With PBEsol, we obtain for tetragonal VCrFe in P4/nmm a cell volume V (Z = 2) of 68.90 Å³.
Calculations on Cd2HgS2Se in Imm2 with PBE yield a cell volume V (12 atoms) of 329.6 Å³.
With r²SCAN, we obtain for tetragonal K2SCl4Br2 in I4/m a cell volume V of 497.1 Å³, a number of formula units Z of 2 and a volume per atom of 27.62 Å³.
Calculations on BaSr4Co2N4 in P4/ncc with r²SCAN yield a cell volume V (44 atoms) of 960.5 Å³.